{"compound": "IrC", "space_group": "P6₃/mmc", "method": "MACE-MPA-0 (machine-learned potential)", "remark": "without LO-TO splitting", "highest optical phonon frequency at Γ [cm⁻¹]": 137}
{"compound": "Cr3Si-type Nb₃Rh", "system": "+0.75% (001) biaxial strain", "method": "DFT (r2SCAN)", "remark": "without LO-TO splitting", "highest optical phonon frequency at Γ [cm⁻¹]": 300}
{"compound": "Pb4ZnSe2Te3", "space_group": "R3m", "method": "DFT (PBEsol)", "remark": "without LO-TO splitting", "highest optical phonon frequency at Γ [cm⁻¹]": 140}
{"compound": "WRuNi₂", "space_group": "I4̄m2", "method": "PET-OMat-S (machine-learned potential)", "remark": "without LO-TO splitting", "highest optical phonon frequency at Γ [cm⁻¹]": 236}
{"compound": "Ag₃C", "space_group": "P6₃22", "method": "DFT (PBEsol)", "remark": "without LO-TO splitting", "highest optical phonon frequency at Γ [cm⁻¹]": 485}
{"compound": "LaAlN₂", "space_group": "C2/c", "method": "hybrid DFT (HSE06)", "remark": "without LO-TO splitting", "highest optical phonon frequency at Γ [cm⁻¹]": 877}
{"compound": "YBiO₂I₂", "space_group": "P4mm", "method": "HSE06+D3(BJ)", "remark": "without LO-TO splitting", "highest optical phonon frequency at Γ [cm⁻¹]": 490}
{"compound": "In₃Ga₂B₂Bi₇", "space_group": "R3m", "method": "DFT (r2SCAN)", "remark": "without LO-TO splitting", "highest optical phonon frequency at Γ [cm⁻¹]": 453}